First-principles data

Crystal  Space group  Theory  Result
TiIr2Al  No. 225  PET-OMAD-S (machine-learned potential)  volume of the conventional unit cell 224.8 Å³; number of atoms in the cell 16
Cu2MgO2  I41/amd  r2SCAN meta-GGA  volume of the conventional unit cell 229.6 Å³; number of atoms in the cell 20
LaCaSi4  No. 119  r2SCAN meta-GGA  volume of the conventional unit cell (12 atoms) 257.4 Å³
Hg4MgZnSe4Te2  No. 21  PET-MAD-S 1.6 (machine-learned potential)  volume of the conventional unit cell (24 atoms) 711.9 Å³; volume per atom 29.66 Å³
FePtP6  No. 13  r2SCAN meta-GGA  volume of the conventional unit cell (Z = 4) 477.1 Å³
K2Tl2SeS3  No. 42  DFT (PBEsol)  volume of the conventional unit cell 841.3 Å³; number of formula units Z 4
RaPo  Fm-3m  r2SCAN+rVV10  volume of the conventional unit cell (Z = 4) 396.7 Å³
Rb2CaMgSb2  No. 46  PET-MAD-S 1.6 (machine-learned potential)  volume of the conventional unit cell 1790 Å³; number of formula units Z 8
SrRu2O6  No. 162  SOGGA11  volume of the conventional unit cell 131.0 Å³; number of formula units Z 1; volume per atom 14.55 Å³
SOF2 (thionyl fluoride)  No. 31  r2SCAN+rVV10  volume of the conventional unit cell (Z = 2) 123.3 Å³
CuSiBiS  No. 160  PET-OMAD-S (machine-learned potential)  volume of the conventional unit cell (hexagonal axes, 12 atoms) 269.6 Å³
In2Ga2TeS5  No. 8  r2SCAN+D3(BJ)  volume of the conventional unit cell 480.6 Å³; number of atoms in the cell 20; volume per atom 24.03 Å³
Hg2SeTe  I-42d  DFT (PBEsol)  volume of the conventional unit cell 507.2 Å³; number of atoms in the cell 16
NaLi5Cl3Br3  No. 1  PET-OMAD-S (machine-learned potential)  volume of the conventional unit cell (Z = 1) 283.1 Å³
ThNCl (thorium nitride chloride)  No. 129  r2SCAN+rVV10  volume of the conventional unit cell 115.4 Å³; number of atoms in the cell 6
W3VSi2C6  No. 156  DFT (PBEsol)  volume of the conventional unit cell (12 atoms) 139.4 Å³
Co5Ru13H2  No. 156  DFT (PBEsol)  volume of the conventional unit cell 230.8 Å³; number of atoms in the cell 20; volume per atom 11.54 Å³
CsTaSe3  No. 36  r2SCAN+rVV10  volume of the conventional unit cell (20 atoms) 604.0 Å³; volume per atom 30.20 Å³
SrVFeP2  No. 119  DFT (PBEsol)  volume of the conventional unit cell (10 atoms) 170.3 Å³
vacancy-ordered double perovskite cesium hexachlorotitanate  -  r2SCAN+D3(BJ)  volume of the conventional unit cell 1062 Å³; number of formula units Z 4
Ca2LaTaO6  No. 148  MS0  volume of the conventional unit cell (hexagonal axes, 30 atoms) 435.9 Å³; volume per atom 14.53 Å³
Nb4C3Cl2  P-3m1  r2SCAN+rVV10  volume of the conventional unit cell (9 atoms) 126.5 Å³
Li2HgI4  I-42m  r2SCAN+rVV10  volume of the conventional unit cell (Z = 2) 497.7 Å³
TiMoCo6  No. 123  r2SCAN meta-GGA  volume of the conventional unit cell (8 atoms) 89.66 Å³